## amorphous B₁₉C₆Co₇₅
r²SCAN results
remark: a learned potential made the glass; this method failed its lab check
vibrational thermal conductivity at 300 K: 0.86 W/(m K)

## amorphous Fe72B23Al5
r²SCAN results
remark: a learned potential made the glass; this method failed its lab check
vibrational thermal conductivity at 300 K: 0.87 W/(m K)

## amorphous Fe₀.₇Co₀.₂B₀.₁
r²SCAN results
remark: a learned potential made the glass; some cells are partly ordered; this method failed its lab check
vibrational thermal conductivity at 300 K: 0.99 W/(m K)